BiRhCl6 [R-3, no. 148] by r²SCAN+rVV10 => shear modulus μ 21 GPa, Young's modulus 54 GPa
ZrNi4Cu [F-43m, no. 216] by r2SCAN meta-GGA => net magnetic moment μ 0.0 μB per atom
La2NiAlO6 [C2/m] by r²SCAN+U => maximum on-site magnetic moment 1.03 μB, μ_0M_s 0.10 T
CsCl-type sodium fluoride by r2SCAN meta-GGA => net magnetic moment μ 0.0 μB per atom